{"compound": "MgMnGa4Se8", "space_group": "P-4", "method": "r2SCAN+rVV10", "ΔE_f [eV atom⁻¹]": -0.85}
{"compound": "ZrNbGaC", "space_group": "P6_3mc, no. 186", "method": "DFT (PBEsol)", "ΔE_f [eV atom⁻¹]": -0.72}
{"compound": "TiNbCu2Ge4", "space_group": "P4mm, no. 99", "method": "r2SCAN meta-GGA", "ΔE_f [eV atom⁻¹]": -0.32}
{"compound": "Pu2TeF3", "space_group": "C2/m, no. 12", "method": "r2SCAN meta-GGA", "ΔE_f [eV atom⁻¹]": -3.26}
{"compound": "La2ZnGe6", "space_group": "Cmce", "method": "r2SCAN meta-GGA", "ΔE_f [eV atom⁻¹]": -0.54}
{"compound": "InGaAlP3", "space_group": "I4mm, no. 107", "method": "vdW-DF-cx", "remark": "doubtful: it includes the strain energy of another functional's geometry", "ΔE_f [eV atom⁻¹]": -0.13}
{"compound": "La2(SeO3)3", "space_group": "Pnma", "method": "r2SCAN meta-GGA", "ΔE_f [eV atom⁻¹]": -2.04, "measured": "formation enthalpy = -2852.2 kJ/mol, or -2.1115 eV/atom (298 K)"}
{"compound": "Y2Pt9Ge", "space_group": "P4/mmm, no. 123", "method": "r2SCAN meta-GGA", "ΔE_f [eV atom⁻¹]": -0.78}
{"compound": "Co5Ga6", "space_group": "Immm, no. 71", "method": "r2SCAN meta-GGA", "ΔE_f [eV atom⁻¹]": -0.18}
{"compound": "Na4Sr3P4", "space_group": "Immm", "method": "r2SCAN meta-GGA", "ΔE_f [eV atom⁻¹]": -0.84}
{"compound": "Dy2InTe", "space_group": "P4/mmm, no. 123", "method": "r2SCAN meta-GGA", "ΔE_f [eV atom⁻¹]": -0.87}
{"compound": "Cs4Ag3F10", "space_group": "I4/mmm", "method": "r2SCAN meta-GGA", "ΔE_f [eV atom⁻¹]": -2.17}
{"compound": "NaGa2I3", "space_group": "I4/mmm, no. 139", "method": "r2SCAN+rVV10", "ΔE_f [eV atom⁻¹]": -0.67}
{"compound": "Li4Sr3SnGeN6", "space_group": "Cm, no. 8", "method": "MS0", "ΔE_f [eV atom⁻¹]": -0.59}
{"compound": "NaAgCuBr5", "space_group": "C2/c, no. 15", "method": "r2SCAN+U+rVV10", "ΔE_f [eV atom⁻¹]": -0.65}
{"compound": "HBr phase III", "method": "r2SCAN+rVV10", "ΔE_f [eV atom⁻¹]": -0.26}
{"compound": "Sc2GaAl", "space_group": "Fm-3m", "method": "RPA@r2SCAN", "ΔE_f [eV atom⁻¹]": -0.51}
{"compound": "Ru2TiSi", "space_group": "Fm-3m, no. 225", "method": "vdW-DF-cx", "ΔE_f [eV atom⁻¹]": -0.90}
{"compound": "Rb2CuAuBr2Cl4", "space_group": "I4/mmm, no. 139", "method": "r2SCAN+rVV10", "ΔE_f [eV atom⁻¹]": -1.23}
{"compound": "Ir5Pt3", "space_group": "I-4m2, no. 119", "method": "MACE-MPA-0 (machine-learned potential)", "ΔE_f [eV atom⁻¹]": 0.08}
{"compound": "NdPS", "space_group": "Pnma, no. 62", "method": "r2SCAN+rVV10", "ΔE_f [eV atom⁻¹]": -1.84}
{"compound": "La8SiSb5", "space_group": "I-4", "method": "r2SCAN+rVV10", "ΔE_f [eV atom⁻¹]": -1.24}
{"compound": "MgZrO3", "space_group": "P4mm, no. 99", "method": "r2SCAN+D3(BJ)", "ΔE_f [eV atom⁻¹]": -3.09}
{"compound": "Sn4As3P", "space_group": "P4/mmm", "method": "r2SCAN meta-GGA", "ΔE_f [eV atom⁻¹]": -0.03}